formula & symmetry & case & functional & work function [eV] & expt. \\
\hline
InCr3VTe8 & R3m & (01-12) surface, ending in 2 Te over Cr2Te2 & r²SCAN+rVV10 & 5.3 & - \\
(10-11) anti-NiAs-type NbN surface & - & outermost layer Nb, subsurface N & r2SCAN & 3.7 & NbN (phase not stated): work function 3.92 eV \\
(110) orthorhombic Sr4NiOsO8 surface & Cmmm & - & r2SCAN & 3.5 & - \\
(0001) hexagonal ThAu2 surface & P6/mmm & outermost layer half a plane of Au, subsurface Th & r2SCAN & 4.0 & - \\
(0001) rhombohedral FeRh4Si2 surface & R-3m & - & r2SCAN & 4.3 & - \\
(0001) hexagonal ScAgGe surface & P-62m & outermost layer Sc3Ge, subsurface Ag3Ge2 & r2SCAN & 3.9 & - \\
BaTi2As2O & P4/mmm & (101) surface, ending in TiO over As & r2SCAN & 2.8 & - \\
(114) tetragonal TiIn2 surface & I41/amd & - & r2SCAN & 4.1 & - \\
ZnSe & Fm-3m & (110) surface, ending in ZnSe over ZnSe & r2SCAN & 5.1 & ZnSe (F-43m): work function 4.84 eV \\
(10-11) hcp Gd surface & P63/mmc & outermost layer Gd, subsurface Gd & r2SCAN & 3.3 & Gd (hcp, P63/mmc): work function 3.1 eV \\
(221) cubic WMo3 surface & Fm-3m & - & LDA & 4.4 & - \\
(110) cubic PuIn3 surface & Pm-3m & outermost layer PuIn, subsurface 2 In & r2SCAN & 3.2 & - \\
(0001) Mo6Co7 mu phase surface & - & outermost layer Mo, subsurface Co & r2SCAN & 4.5 & - \\
Ta4WSe10 & - & Bi_Ta (site 4 of 4) in a sheet, 1 out of 8 & vdW-DF-cx & 5.5 & - \\
(0001) trigonal Hf2Hg3N surface & P-3m1 & - & r2SCAN & 4.2 & - \\
Na2MnTiS4 & P2/m & (111) surface & r2SCAN & 4.4 & - \\
(001) tetragonal LaRhC2 surface & P41 & outermost layer Rh, subsurface C & r2SCAN & 4.3 & - \\
(100) orthorhombic LaAgZn2 surface & Pnma & 10.5 Å thick & r2SCAN & 3.2 & - \\
D019 Co3Pt & P63/mmc & (0001) surface & r2SCAN & 4.9 & - \\
(010) orthorhombic Ti2BN surface & Cmcm & outermost layer TiN, subsurface TiN & r2SCAN & 2.7 & - \\
(10-10) ψ-Au3In2 surface & - & outermost layer AuIn, subsurface AuIn & r2SCAN & 4.2 & - \\
(101) orthorhombic ScPtSi surface & Pnma & outermost layer Sc2PtSi, subsurface Pt & r2SCAN & 3.5 & - \\
(112) tetragonal Sr5Ge3 surface & I4/mcm & outermost layer half a plane of Sr, subsurface Sr & r2SCAN & 2.1 & - \\
(110) L21 ScCu2Ga surface & - & 8.6 Å thick & HSE06 & 3.9 & - \\
(112) tetragonal BiIn3Te2 surface & I4/mmm & - & r²SCAN+rVV10 & 4.4 & - \\
(0001) rhombohedral Y3ScAl8 surface & R3m & outermost layer Y, subsurface Al, Y, 3 Al and Sc & r2SCAN & 3.2 & - \\
(101) orthorhombic TbZn3 surface & Pnma & outermost layer TbZn, subsurface Zn & r2SCAN & 3.6 & - \\
(001) tetragonal TiTaSn surface & I4/mmm & 7.3 Å thick & r2SCAN & 4.1 & - \\
La4ZnIn3 & P4/mmm & (110) surface, ending in La4ZnIn3 over La4ZnIn3 & r2SCAN & 2.9 & - \\
(211) cubic Ca3Co4P4 surface & I-43m & outermost layer CoP (out of CaCoP), subsurface 2 Co & r2SCAN & 3.9 & - \\
(100) orthorhombic AuSnSb2 surface & Cmmm & 11.8 Å thick & vdW-DF3-opt2 & 4.3 & - \\
(110) tetragonal Pr9Ga4 surface & I4/m & outermost layer Pr, subsurface Pr and Ga & r2SCAN & 2.5 & - \\